{"formula": "PrCa2Si4", "sg": "Immm, no. 71", "xc": "r2SCAN, quasi-harmonic to first order, at constant pressure, with the electrons' part, if any", "CP (r²SCAN, T = 300 K) [J/(mol K)]": 163.8}
{"formula": "MoMg2O4", "sg": "P4122, no. 91", "xc": "r2SCAN+U", "molar heat capacity at constant volume at 50 K [J/(mol K)]": 9.8, "molar heat capacity at constant volume at 100 K [J/(mol K)]": 38.5, "molar heat capacity at constant volume at 200 K [J/(mol K)]": 96.6, "molar heat capacity at constant volume at 298 K [J/(mol K)]": 128.8, "molar heat capacity at constant volume at 600 K [J/(mol K)]": 161.0, "molar heat capacity at constant volume at 1000 K [J/(mol K)]": 169.4}